First-principles data

TeSe2 (C2) (at 600 K) was studied in r2SCAN+rVV10, where its a-axis lattice thermal conductivity equals 0.52 W/(m·K), its b-axis lattice thermal conductivity equals 0.75 W/(m·K) and its LTC along the c-axis equals 1.8 W/(m·K). Within r²SCAN, GaCr3HfSe8 (R3m) (at 600 K) is found to have an a-axis lattice thermal conductivity of 3.1 W/(m·K), a b-axis lattice thermal conductivity of 3.1 W/(m·K) and a LTC along the c-axis of 3.2 W/(m·K). Within r2SCAN+rVV10, ordered Mg₀.₄Cd₀.₆Se (I-4m2) (at a temperature of 300 K) is found to have an a-axis lattice thermal conductivity of 5.2 W/(m·K), a b-axis lattice thermal conductivity of 5.2 W/(m·K) and a LTC along the c-axis of 3.8 W/(m·K). NiPtIrO₆ (P-31c) (at a temperature of 300 K) was studied in r2SCAN+U, where its a-axis lattice thermal conductivity equals 17 W/(m·K), its b-axis lattice thermal conductivity equals 17 W/(m·K) and its LTC along the c-axis equals 8.4 W/(m·K). BiMnSe₂Br (Pnma) (at a temperature of 300 K) was studied in r2SCAN+rVV10, where its lattice thermal conductivity κL equals 1.1 W/(m·K), its lattice thermal conductivity without isotope scattering equals 1.1 W/(m·K), its phonon thermal conductivity κph in grains of size 100 nm equals 0.87 W/(m·K), its thermal diffusivity of the lattice equals 0.68 mm²/s, its CV per unit volume equals 1.58 MJ/(m³ K) and its specific-heat-weighted anharmonic phonon linewidth in percent of frequency equals 3.8. Within r2SCAN+rVV10, Sn₂P₂Se₆ (P2₁/c) (at a temperature of 300 K) is found to have a lattice thermal conductivity κL of 0.48 W/(m·K), a lattice thermal conductivity without isotope scattering of 0.48 W/(m·K), a phonon thermal conductivity κph in grains of size 100 nm of 0.42 W/(m·K), a thermal diffusivity of the lattice of 0.32 mm²/s, a CV per unit volume of 1.48 MJ/(m³ K) and a specific-heat-weighted anharmonic phonon linewidth in percent of frequency of 6.2. double perovskite Sr₂ScTaO₆ (P2₁/c) (at a temperature of 300 K) was studied in r²SCAN, where its a-axis lattice thermal conductivity equals 3.2 W/(m·K), its b-axis lattice thermal conductivity equals 3.5 W/(m·K) and its LTC along the c-axis equals 3.3 W/(m·K). CuCoAlSe4 (P4122) (at 600 K) was studied in r²SCAN (remark: metallic, and in good metals electrons carry most of the heat; the lattice part leaves out scattering by electrons, so may be too high), where its a-axis lattice thermal conductivity equals 3.6 W/(m·K), its b-axis lattice thermal conductivity equals 3.6 W/(m·K) and its LTC along the c-axis equals 3.9 W/(m·K). Within r²SCAN, ZnS (P3m1) (at a temperature of 600 K) is found to have a lattice thermal conductivity κL of 13 W/(m·K), a lattice thermal conductivity without isotope scattering of 14 W/(m·K), a phonon thermal conductivity κph in grains of size 100 nm of 6.1 W/(m·K), a thermal diffusivity of the lattice of 6.5 mm²/s, a CV per unit volume of 2.06 MJ/(m³ K) and a specific-heat-weighted anharmonic phonon linewidth in percent of frequency of 4.0. Within r²SCAN, Mg2Te3O8 (C2/c) (at 300 K) is found to have an a-axis lattice thermal conductivity of 3.4 W/(m·K), a b-axis lattice thermal conductivity of 2.8 W/(m·K) and a LTC along the c-axis of 3.6 W/(m·K). Within r²SCAN, BiGaRuO6 (P42nm) (at 300 K) is found to have a lattice thermal conductivity κL of 10 W/(m·K), a lattice thermal conductivity without isotope scattering of 10 W/(m·K), a phonon thermal conductivity κph in grains of size 100 nm of 6.3 W/(m·K), a thermal diffusivity of the lattice of 3.7 mm²/s, a CV per unit volume of 2.75 MJ/(m³ K) and a specific-heat-weighted anharmonic phonon linewidth in percent of frequency of 1.5. Within r²SCAN, YPdAs (Pnma) (at a temperature of 300 K) (remark: metallic, and in good metals electrons carry most of the heat; the lattice part leaves out scattering by electrons, so may be too high) is found to have an a-axis lattice thermal conductivity of 1.7 W/(m·K), a b-axis lattice thermal conductivity of 2.5 W/(m·K) and a LTC along the c-axis of 1.9 W/(m·K). MgFeSiO₄ (Pnma) (at a temperature of 600 K) was studied in r2SCAN+U, where its lattice thermal conductivity κL equals 3.5 W/(m·K), its lattice thermal conductivity without isotope scattering equals 3.5 W/(m·K), its phonon thermal conductivity κph in grains of size 100 nm equals 2.9 W/(m·K), its thermal diffusivity of the lattice equals 0.99 mm²/s, its CV per unit volume equals 3.48 MJ/(m³ K) and its specific-heat-weighted anharmonic phonon linewidth in percent of frequency equals 4.4. Within r²SCAN, alpha-SrTa₂O₆ (at a temperature of 300 K) is found to have a lattice thermal conductivity κL of 5.1 W/(m·K), a lattice thermal conductivity without isotope scattering of 5.2 W/(m·K), a phonon thermal conductivity κph in grains of size 100 nm of 4.0 W/(m·K), a thermal diffusivity of the lattice of 2.1 mm²/s, a CV per unit volume of 2.42 MJ/(m³ K) and a specific-heat-weighted anharmonic phonon linewidth in percent of frequency of 2.0. Within r²SCAN, CaTi2O5 (Pbam) (at 600 K) is found to have a lattice thermal conductivity κL of 2.3 W/(m·K), a lattice thermal conductivity without isotope scattering of 2.3 W/(m·K), a phonon thermal conductivity κph in grains of size 100 nm of 2.1 W/(m·K), a thermal diffusivity of the lattice of 0.70 mm²/s, a CV per unit volume of 3.24 MJ/(m³ K) and a specific-heat-weighted anharmonic phonon linewidth in percent of frequency of 7.6. Within r²SCAN, Ag₆SiO₄(SO₄) (I4₁/amd) (at a temperature of 300 K) is found to have a lattice thermal conductivity κL of 1.3 W/(m·K), a lattice thermal conductivity without isotope scattering of 1.3 W/(m·K), a phonon thermal conductivity κph in grains of size 100 nm of 1.1 W/(m·K), a thermal diffusivity of the lattice of 0.55 mm²/s and a CV per unit volume of 2.34 MJ/(m³ K). Cu2ZnSiS4 (Pc) (at 600 K) was studied in r²SCAN, where its a-axis lattice thermal conductivity equals 3.0 W/(m·K), its b-axis lattice thermal conductivity equals 2.6 W/(m·K) and its LTC along the c-axis equals 2.8 W/(m·K). Within r²SCAN, Y₂Ti₂O₅Se₂ (I4/mmm) (at a temperature of 600 K) is found to have an a-axis lattice thermal conductivity of 3.7 W/(m·K), a b-axis lattice thermal conductivity of 3.7 W/(m·K) and a LTC along the c-axis of 1.6 W/(m·K). Ba₃AlP₃ (Cmce) (at a temperature of 600 K) was studied in r2SCAN+rVV10, where its lattice thermal conductivity κL equals 0.84 W/(m·K), its lattice thermal conductivity without isotope scattering equals 0.84 W/(m·K), its phonon thermal conductivity κph in grains of size 100 nm equals 0.69 W/(m·K), its thermal diffusivity of the lattice equals 0.63 mm²/s, its CV per unit volume equals 1.34 MJ/(m³ K) and its specific-heat-weighted anharmonic phonon linewidth in percent of frequency equals 5.7. otavite (CdCO₃) (at a temperature of 600 K) was studied in r²SCAN, where its a-axis lattice thermal conductivity equals 2.3 W/(m·K), its b-axis lattice thermal conductivity equals 2.3 W/(m·K) and its LTC along the c-axis equals 2.0 W/(m·K). Within r²SCAN, Ba3MgSb2O9 (P-3m1) (at 600 K) is found to have an a-axis lattice thermal conductivity of 3.0 W/(m·K), a b-axis lattice thermal conductivity of 3.0 W/(m·K) and a LTC along the c-axis of 2.6 W/(m·K). Cu₂MgO₄ (I4₁/a) (at a temperature of 300 K) was studied in r²SCAN, where its a-axis lattice thermal conductivity equals 6.2 W/(m·K), its b-axis lattice thermal conductivity equals 6.2 W/(m·K) and its LTC along the c-axis equals 5.8 W/(m·K). GdPS (Pnma) (at a temperature of 300 K) was studied in r²SCAN, where its a-axis lattice thermal conductivity equals 6.9 W/(m·K), its b-axis lattice thermal conductivity equals 8.7 W/(m·K) and its LTC along the c-axis equals 3.4 W/(m·K). Within r²SCAN, Cu₂MgSiSe₂S₂ (Fmm2) (at a temperature of 600 K) is found to have a lattice thermal conductivity κL of 2.5 W/(m·K), a lattice thermal conductivity without isotope scattering of 2.5 W/(m·K), a phonon thermal conductivity κph in grains of size 100 nm of 1.6 W/(m·K), a thermal diffusivity of the lattice of 1.2 mm²/s, a CV per unit volume of 2.00 MJ/(m³ K) and a specific-heat-weighted anharmonic phonon linewidth in percent of frequency of 5.8. Within r²SCAN, distorted perovskite SrHfS₃ (at a temperature of 600 K) is found to have a lattice thermal conductivity κL of 1.2 W/(m·K), a lattice thermal conductivity without isotope scattering of 1.2 W/(m·K), a phonon thermal conductivity κph in grains of size 100 nm of 1.0 W/(m·K), a thermal diffusivity of the lattice of 0.70 mm²/s, a CV per unit volume of 1.74 MJ/(m³ K) and a specific-heat-weighted anharmonic phonon linewidth in percent of frequency of 6.4. Within r²SCAN, Ca₂Hf₃S₈ (C2/m) (at a temperature of 600 K) is found to have an a-axis lattice thermal conductivity of 1.5 W/(m·K), a b-axis lattice thermal conductivity of 1.8 W/(m·K) and a LTC along the c-axis of 2.1 W/(m·K). Within r²SCAN, chalcopyrite MgSiP₂ (I-42d) (at a temperature of 300 K) is found to have an a-axis lattice thermal conductivity of 27 W/(m·K), a b-axis lattice thermal conductivity of 27 W/(m·K) and a LTC along the c-axis of 26 W/(m·K). KAuS (Cmcm) (at a temperature of 300 K) was studied in r2SCAN+rVV10, where its a-axis lattice thermal conductivity equals 2.1 W/(m·K), its b-axis lattice thermal conductivity equals 1.0 W/(m·K) and its LTC along the c-axis equals 1.2 W/(m·K). Within r2SCAN+U, ZnNi₉O₁₀ (P-1) (at a temperature of 300 K) is found to have an a-axis lattice thermal conductivity of 24 W/(m·K), a b-axis lattice thermal conductivity of 22 W/(m·K) and a LTC along the c-axis of 19 W/(m·K). Within r²SCAN, herderite (CaBe(PO₄)F) (at a temperature of 600 K) is found to have a lattice thermal conductivity κL of 2.4 W/(m·K), a lattice thermal conductivity without isotope scattering of 2.4 W/(m·K), a phonon thermal conductivity κph in grains of size 100 nm of 2.2 W/(m·K), a thermal diffusivity of the lattice of 0.74 mm²/s, a CV per unit volume of 3.23 MJ/(m³ K) and a specific-heat-weighted anharmonic phonon linewidth in percent of frequency of 3.3. CuMnGaSe₃ (Cm) (at a temperature of 300 K) was studied in r²SCAN, where its lattice thermal conductivity κL equals 5.5 W/(m·K), its lattice thermal conductivity without isotope scattering equals 5.5 W/(m·K), its phonon thermal conductivity κph in grains of size 100 nm equals 2.8 W/(m·K), its thermal diffusivity of the lattice equals 3.2 mm²/s, its CV per unit volume equals 1.72 MJ/(m³ K) and its specific-heat-weighted anharmonic phonon linewidth in percent of frequency equals 2.2. Within r²SCAN, SnP2N4 (Cmm2) (at 600 K) is found to have an a-axis lattice thermal conductivity of 6.3 W/(m·K), a b-axis lattice thermal conductivity of 6.1 W/(m·K) and a LTC along the c-axis of 6.4 W/(m·K).